At the r²SCAN+rVV10 level, hexagonal AuSn(10$\bar{1}$1)/rock-salt NaI(100) (remark: this method failed a lab check: work of separation) shows a work of separation of 0.365 J/m².

According to r²SCAN+rVV10, tetragonal Ni$_{3}$P(110)/cubic CoSi$_{2}$(110) has a work of separation of 3.09 J/m², a shortest distance across of 2.16 Å and a contact potential of -0.14 eV.

According to r²SCAN+rVV10, cubic LaRh$_{2}$(111)/tetragonal HgCdTe$_{2}$(001) [zincblende (100)] (remark: this method failed a lab check: work of separation) has a work of separation of 1.94 J/m².

At the r²SCAN+rVV10 level, cubic TiPtGe(110)/cubic CsPbBr$_{3}$(110) shows a work of separation of 1.02 J/m², a shortest distance across of 2.45 Å and an interface dipole of -1.05 eV.

According to r²SCAN+rVV10, the interface between Al$_{3}$Sc(111) and BeAl$_{2}$O$_{4}$(100) (olivine type) (remark: this method failed a lab check: a work of adhesion's change between two substrates) has a work of separation of 1.66 J/m², a work of adhesion (at most twice the metal's surface energy) of 1.66 J/m² and a contact angle of 84.1 degrees.

At the r²SCAN+rVV10 level, rhombohedral NiS(11$\bar{2}$0)/hexagonal Ru(10$\bar{1}$0) shows a work of separation of 3.20 J/m², a shortest distance across of 2.23 Å and a contact potential of 0.763 eV.

At the r²SCAN+rVV10 level, I4/mmm In(110) on I-43d Y2C3(110) shows a work of separation of 1.77 J/m², a shortest distance across of 2.38 Å and a contact potential of 0.973 eV.

According to r²SCAN+rVV10, tetragonal AgInSe$_{2}$(103)/orthorhombic SiSe$_{2}$(110) has a work of separation of 0.23 J/m², a shortest distance across of 2.72 Å and an interface dipole of 0.61 eV.